{"formula": "Ge₆SiO₈", "sg": "F4̄3m", "xc": "r2SCAN", "unit-cell volume (Z = 4) [Å³]": 964.2}
{"formula": "CS2", "sg": "P42/mnm", "xc": "r2SCAN+D4", "unit cell volume (6 atoms) [Å³]": 162.4}
{"formula": "Mo₂Ta₃NbAl₂C₆", "sg": "Pm", "xc": "PET-MAD-S 1.6 (machine-learned potential)", "unit cell volume [Å³]": 161.3, "number of formula units Z": 1}
{"formula": "Y₂Ru₃Pt", "sg": "R3̄m", "xc": "HSE06", "unit cell volume (hexagonal axes) [Å³]": 318.5, "number of atoms in the cell": 18, "volume per atom [Å³]": 17.69}
{"formula": "Pb3HgSTe3", "sg": "Amm2", "xc": "HSE06", "unit cell volume (16 atoms) [Å³]": 531.6, "volume per atom [Å³]": 33.23}
{"formula": "α-CuSCN", "xc": "rVV10", "volume of the conventional unit cell [Å³]": 531.8, "number of formula units Z": 8}
{"formula": "SnHgS₂", "sg": "P3m1", "xc": "MACE-MPA-0 (machine-learned potential)", "remark": "doubtful: it relaxed to a cell whose proportions differ from the given one's by over 8%", "unit-cell volume [Å³]": 141.9, "number of formula units Z": 1, "volume per atom [Å³]": 35.48}
{"formula": "Ir3Al3Ge4", "sg": "Im-3m", "xc": "PBE", "volume of the unit cell [Å³]": 674.4, "number of atoms in the cell": 40}
{"formula": "Fr₂InCl₄", "sg": "I4/mmm", "xc": "r2SCAN+rVV10", "volume of the unit cell (Z = 2) [Å³]": 499.5, "volume per atom [Å³]": 35.68}
{"formula": "CO2", "sg": "P42/mnm", "xc": "LDA", "unit cell volume (6 atoms) [Å³]": 74.05, "volume per atom [Å³]": 12.34}
{"formula": "ZrCl₂", "sg": "Pmmn", "xc": "r2SCAN+D4", "cell volume V (Z = 4) [Å³]": 276.5}
{"formula": "HfTa₂W₄", "sg": "P6₃/mmc", "xc": "r2SCAN", "unit-cell volume [Å³]": 250.5, "number of formula units Z": 2, "volume per atom [Å³]": 17.89}
{"formula": "ZnO", "sg": "P4₂/mmc", "xc": "PBE", "unit cell volume [Å³]": 49.61, "number of formula units Z": 2, "volume per atom [Å³]": 12.40}
{"formula": "Y₂Ir₃CuGa₄", "sg": "P4̄m2", "xc": "r2SCAN", "unit-cell volume (10 atoms) [Å³]": 176.1}
{"formula": "Al2PAs", "sg": "Pmn21", "xc": "PBEsol", "volume of the unit cell [Å³]": 173.1, "number of atoms in the cell": 8}
{"formula": "In₃BP₂Sb₂", "sg": "Cm", "xc": "OFR2", "unit cell volume (16 atoms) [Å³]": 406.5, "volume per atom [Å³]": 25.41}
{"formula": "HfTiCu₂Ge₄", "sg": "P4mm", "xc": "r2SCAN", "conventional cell volume (8 atoms) [Å³]": 124.0}
{"formula": "Ti₆NbN₇", "sg": "R3̄m", "xc": "r2SCAN", "conventional cell volume (hexagonal axes) [Å³]": 405.7, "number of formula units Z": 3, "volume per atom [Å³]": 9.659}
{"formula": "CdPb₃Se₂Te₂", "sg": "R3m", "xc": "SCAN", "unit-cell volume (hexagonal axes) [Å³]": 718.4, "number of formula units Z": 3}
{"formula": "HfSiTe", "sg": "P4/nmm", "xc": "PET-OMat-S (machine-learned potential)", "remark": "doubtful: it relaxed to a cell whose proportions differ from the given one's by over 8%", "volume of the conventional unit cell (6 atoms) [Å³]": 141.3}
{"formula": "Ag₂HgGeSe₂Te₂", "sg": "Ama2", "xc": "r2SCAN", "conventional cell volume (Z = 4) [Å³]": 959.9, "volume per atom [Å³]": 30.00}
{"formula": "CdZn5O6", "sg": "P3m1", "xc": "PET-OMat-S (machine-learned potential)", "cell volume [Å³]": 157.2, "number of atoms in the cell": 12}
{"formula": "B4N2PAs", "sg": "P3m1", "xc": "MACE-MPA-0 (machine-learned potential)", "unit-cell volume [Å³]": 75.91, "number of formula units Z": 1}
{"formula": "RbAcCdTe3", "sg": "Cmcm", "xc": "r2SCAN", "unit cell volume (24 atoms) [Å³]": 978.5, "volume per atom [Å³]": 40.77}
{"formula": "SrHfO₃", "sg": "P4mm", "xc": "r2SCAN", "remark": "doubtful", "volume of the unit cell (Z = 1) [Å³]": 69.20}
{"formula": "spinel NiFeAlO₄", "sg": "Imma", "xc": "PBE+U", "unit cell volume (28 atoms) [Å³]": 290.1}
{"formula": "Lu₂MgWO₄N₂", "sg": "P2₁", "xc": "r2SCANh", "volume of the unit cell (Z = 2) [Å³]": 228.0}
{"formula": "NbC₂", "sg": "P6/mmm", "xc": "PBEsol", "unit cell volume (3 atoms) [Å³]": 26.28}
{"formula": "Ge₂SbPTe₆", "sg": "Pm", "xc": "r2SCAN+rVV10", "cell volume V [Å³]": 285.5, "number of atoms in the cell": 10}
{"formula": "Be6Ga8AlSi6B3N24", "sg": "P1", "xc": "HSE06", "unit-cell volume [Å³]": 429.1, "number of atoms in the cell": 48, "volume per atom [Å³]": 8.940}
{"formula": "BaIrGa₂", "sg": "R3̄m", "xc": "r2SCAN", "unit cell volume (hexagonal axes) [Å³]": 284.5, "number of atoms in the cell": 12}
{"formula": "Hf₂SnBi₃", "sg": "P4̄m2", "xc": "r2SCAN+SOC", "unit-cell volume [Å³]": 154.7, "number of atoms in the cell": 6, "volume per atom [Å³]": 25.78}